formula	symmetry	theory	result
Ho2Be2SiO7	P-42_1m	r²SCAN	holmium phonon band centre 137 1/cm; beryllium phonon band centre 700 1/cm; silicon phonon band centre 601 1/cm; oxygen phonon band centre 502 1/cm
cubic quadruple perovskite CaMn7O12	-	r2SCAN+U	phonon band center 343 1/cm; Debye temperature ΘD based on the mean phonon frequency ⟨ω⟩ 657 K; widest gap in the phonon density of states 0 1/cm; vibrational energy at 0 K 63.7 meV atom⁻¹; specific heat capacity at constant volume cV (T = 298 K) 0.634 J/(g K)